DFT results

| Formula | Symmetry | Method | Result |
|---|---|---|---|
| SrZn2CO | P3m1 | SevenNet-l3i5 (machine-learned potential) | unit cell volume (5 atoms) 74.49 Å³; volume per atom 14.90 Å³ |
| Co3S4 | Fd-3m | PBE | unit cell volume (56 atoms) 801.2 Å³ |
| rubidium silver nickel fluoride Rb3AgNi2F9 | C2/m | r2SCAN+U | unit cell volume 435.6 Å³; number of atoms in the cell 30; volume per atom 14.52 Å³ |
| In4Al4AsP3Bi4 | Imm2 | PBEsol | cell volume V 914.3 Å³; number of atoms in the cell 32 |